{"formula": "TiFe₂Ga (110) surface", "sg": "Fm3̄m, No. 225", "case": "slab thickness = 4.1 Å", "xc": "DFT (PBEsol)", "remark": "doubtful", "surface energy [J/m2]": 2.26}
{"formula": "Na2ZrCl6", "sg": "R-3", "xc": "r²SCAN+rVV10", "hole mass (in the ab plane) [m_e]": 3.8, "hole mass (along c) [m_e]": 0.84}
{"formula": "Sr4MgFe2O6S2", "sg": "P-4m2", "xc": "r2SCAN meta-GGA", "Neel temperature [K]": 463, "mean field temperature [K]": 1070, "Curie Weiss temperature [K]": -1080, "magnon bandwidth [meV]": 116, "fastest magnon speed [km/s]": 48}
{"formula": "In₂SiSe₃", "sg": "P1̄, No. 2", "xc": "HSE06 hybrid DFT", "calculated band gap [eV]": 0.88}
{"formula": "ordered GeTe₀.₅Se₀.₅", "sg": "Pmc2₁, No. 26", "xc": "r²SCAN + SOC", "remark": "The undoped crystal's own electrons and holes change the coefficient by 10 μV/K or more up to 10¹⁹ per cm³ at 600 K and up to 10²⁰ at 900 K, and the second set's often at heavier doping and lower temperature too. Those values hang on the gap, and on giving electrons and holes the same relaxation time. r2SCAN usually makes a gap too narrow. HSE06 gives these bands a gap of 0.36 eV", "undoped Seebeck coefficient (a, 300 K) [μV/K]": 120, "undoped Seebeck coefficient (a, 600 K) [μV/K]": 92, "undoped Seebeck coefficient (a, 900 K) [μV/K]": 83, "undoped Seebeck coefficient (b, 300 K) [μV/K]": 74, "undoped Seebeck coefficient (b, 600 K) [μV/K]": 71, "undoped Seebeck coefficient (b, 900 K) [μV/K]": 60}
{"formula": "Cu₂NiPS₄", "sg": "I4̄, No. 82", "xc": "r²SCAN shifted to the HSE06 gap", "refractive index at 589 nm (across c)": 3.32, "refractive index at 589 nm (along c)": 3.59}
{"formula": "Mg3Rh2IrSn3", "sg": "P-62m", "xc": "r2SCAN meta-GGA", "field gradient Vzz (Mg) [×10²¹ V/m²]": -1.44, "field gradient's asymmetry (Mg)": 0.17, "quadrupole coupling size (Mg) [MHz]": 6.95, "highest NQR line (Mg) [MHz]": 2.07, "field gradient Vzz (Rh) [×10²¹ V/m²]": 4.65, "field gradient's asymmetry (Rh)": 0.00}
{"formula": "MgCd2HgSe4", "sg": "I-42m", "case": "Ag substituting for Mg, 1 in 4", "xc": "DFT (PBEsol)", "substitution energy [eV]": 2.88}
{"formula": "Nb₂PdS₆", "sg": "C2/m, No. 12", "xc": "HSE06 + SOC", "undoped Seebeck coefficient (third, 300 K) [μV/K]": 57, "undoped Seebeck coefficient (third, 600 K) [μV/K]": 15, "undoped Seebeck coefficient (third, 900 K) [μV/K]": -51}
{"formula": "Na3CuF7", "sg": "Cm", "xc": "r²SCAN shifted to the HSE06 gap", "refractive index at long wavelengths": 1.79, "electronic permittivity": 3.21, "refractive index at 589 nm": 2.37, "birefringence at long wavelengths": 0.606, "birefringence at 589 nm": 1.549, "onset of direct absorption at 1 per μm [eV]": 1.74}
{"formula": "Al₀.₄₄Si₀.₃₂Sc₀.₂₄Ox glass", "xc": "a learned potential", "density [g/cm³]": 2.863, "number density [atoms/nm³]": 78.782, "mean coordination of the cations": 4.580}
{"formula": "Sc₆Bi₃Te₂S", "sg": "C2/m, No. 12", "xc": "DFT (PBEsol)", "volume [Å³/atom]": 23.9}
{"formula": "Nb₂Zn₂Al", "sg": "Cmmm, No. 65", "xc": "r2SCAN meta-GGA", "energy of formation [eV/atom]": -0.22}
{"formula": "LaCuOS", "sg": "P4/nmm, No. 129", "case": "S_O, in the growth limit that most favours this defect", "xc": "r²SCAN with HSE06 band edges", "formation energy with Fermi level in mid gap [eV]": 2.53}
{"formula": "Zn2Si2PAs3", "sg": "C2", "xc": "PET-OMat-S (machine-learned potential)", "volume [Å³/atom]": 21.5}
{"formula": "P42/mnm MgF2(101) on P21/c Pb2O3(10-2)", "xc": "r²SCAN+rVV10 with HSE06 band edges", "valence offset (film less substrate) [eV]": -3.36, "conduction offset (film less substrate) [eV]": 4.28}